DFT results

| Compound | Space group | Method | Remark | Result |
|---|---|---|---|---|
| Cs3TaO8 | No. 121 | GGA-PBEsol | - | cell volume V 446.3 Å³; number of atoms in the cell 24; volume per atom 18.60 Å³ |
| LiMnSb | F-43m | r²SCAN | - | cell volume V 269.3 Å³; number of atoms in the cell 12 |
| GeSiC | P3m1 | r2SCAN+SOC | - | cell volume V (6 atoms) 84.08 Å³; volume per atom 14.01 Å³ |
| Ca3Fe2O5Br2 | I4/mmm | GGA-PBEsol | doubtful | cell volume V (24 atoms) 360.2 Å³ |
| Ba2CaAl2Ge2 | Immm | r²SCAN | - | cell volume V 415.1 Å³; number of atoms in the cell 14 |
| Rb2NaLiCa4I12 | C2/m | r2SCAN+rVV10 | - | cell volume V 3407 Å³; number of formula units Z 4 |
| Cu3ScIn2O6 | No. 12 | AM05 | - | cell volume V 325.3 Å³; number of atoms in the cell 24 |
| TaWMo2As4 | No. 25 | r²SCAN | - | cell volume V (Z = 1) 131.6 Å³ |
| Nb2VO7 | No. 4 | r2SCAN+U+rVV10 | - | cell volume V (Z = 4) 463.6 Å³; volume per atom 11.59 Å³ |
| GaInO3 | No. 161 | GGA-PBEsol | - | cell volume V (hexagonal axes, Z = 6) 330.0 Å³ |
| RbFe(CO3)2 | R-3 | r2SCAN+U | - | cell volume V (hexagonal axes, Z = 3) 392.1 Å³; volume per atom 13.07 Å³ |
| TlSiP | No. 160 | r²SCAN | - | cell volume V (hexagonal axes, Z = 6) 443.3 Å³; volume per atom 24.63 Å³ |
| AgGePSe | No. 160 | HSE12s | - | cell volume V (hexagonal axes, 12 atoms) 275.4 Å³ |
| PtNiCuAl2 | No. 156 | GGA-PBEsol | - | cell volume V (5 atoms) 71.42 Å³ |
| ScAgSSe | No. 8 | MACE-MPA-0 (machine-learned potential) | - | cell volume V 169.2 Å³; number of atoms in the cell 8 |
| Ni5In2Bi | I4/mmm | GGA-PBEsol | - | cell volume V 230.1 Å³; number of formula units Z 2; volume per atom 14.38 Å³ |
| In2Ga2Sb3As | P3m1 | r²SCAN | - | cell volume V 243.9 Å³; number of formula units Z 1; volume per atom 30.48 Å³ |
| Cs3K3TeS2Se3 | No. 146 | HISS | - | cell volume V (hexagonal axes, Z = 3) 1449 Å³ |
| Sr2Pd6As | No. 12 | r²SCAN | - | cell volume V (18 atoms) 343.8 Å³; volume per atom 19.10 Å³ |
| SrCu2O2 | I41/amd | rigid-ion Morse (force field) | doubtful: it relaxed to a cell whose proportions differ from the given one's by over 8% | cell volume V (Z = 4) 273.3 Å³ |
| ZrTiRu2Rh2Al2 | P-4m2 | HSE | - | cell volume V 115.4 Å³; number of formula units Z 1 |
| LuCoGa5 | P4/mmm | GGA-PBE | - | cell volume V 118.7 Å³; number of atoms in the cell 7; volume per atom 16.96 Å³ |
| PdPbSi | No. 198 | r²SCAN | - | cell volume V 257.8 Å³; number of formula units Z 4 |
| Cd2ZnSTe2 | No. 156 | r2SCAN+D3(BJ) | - | cell volume V (Z = 1) 174.1 Å³ |
| Mo2B | No. 63 | GGA-PBEsol | - | cell volume V 143.4 Å³; number of atoms in the cell 12 |
| Fr3Rb2Br5 | No. 12 | r2SCAN+rVV10 | - | cell volume V (20 atoms) 914.6 Å³ |
| TaNbC2 | No. 164 | SevenNet-0 (machine-learned potential) | - | cell volume V 93.39 Å³; number of formula units Z 2 |
| Pt2Al | No. 139 | PET-MAD-S 1.6 (machine-learned potential) | - | cell volume V (6 atoms) 87.82 Å³ |
| Na2SnCPO7 | No. 11 | GGA-PBEsol | - | cell volume V 330.9 Å³; number of atoms in the cell 24; volume per atom 13.79 Å³ |
| LaYC2I2 | No. 8 | vdW-DF-cx | - | cell volume V 309.4 Å³; number of atoms in the cell 12 |
| V3W2C2N3 | No. 160 | SevenNet-l3i5 (machine-learned potential) | - | cell volume V (hexagonal axes, 30 atoms) 284.2 Å³; volume per atom 9.475 Å³ |
| Ti3ZrC3 | No. 63 | MACE-MPA-0 (machine-learned potential) | - | cell volume V (Z = 4) 342.2 Å³ |